Computed values

Formula; Symmetry; Functional; Result
TaCo2; Fd-3m; PET-OMat-S (machine-learned potential); "unit-cell volume (24 atoms) 303.1 Å³; volume per atom 12.63 Å³"
La2Pd5P2; P4/mmm, tetragonal; r2SCAN meta-GGA; "unit-cell volume (Z = 1) 163.4 Å³; volume per atom 18.16 Å³"
Mg2BeHg9S6Te6; Cm, monoclinic; PET-OMAD-S (machine-learned potential); "unit-cell volume 1360 Å³; number of formula units Z 2; volume per atom 28.33 Å³"
PdSiS4; P2/m, monoclinic; DFT-LDA; unit-cell volume (6 atoms) 102.6 Å³